DFT results

Y4MgRh2Cu (P4/mmm) by r²SCAN => resistivity times mean free path along worst axis 13.9 ×10⁻¹⁶ Ω m²